First-principles data

We ran r2SCAN on NbW2O3 (space group P4/mmm) and found that its rigidity modulus is 123 GPa and its elastic modulus (E) is 324 GPa.